Simulation summary

When v_Si in c-Si is calculated with r2SCAN with HSE06 band edges (remark: In silicon so small a cell misses the pairing of the vacancy's bonds, so +1 comes out stable, which it isn't, and in r2SCAN the levels were 0.4 eV off), the emission width at 300 K (electron capture at charge +1) is 0.32 eV. When triclinic C24H24Cl2N8O4Pt (P-1) is calculated with r2SCAN+rVV10, the nearest neighbours (N–H) is 1.01 Å, the nearest neighbours (C–H) is 1.08 Å, the nearest neighbours (C–O) is 1.24 Å, the nearest neighbours (C–N) is 1.33 Å, the nearest neighbours (C–C) is 1.38 Å and the nearest neighbours (Pt–N) is 2.02 Å.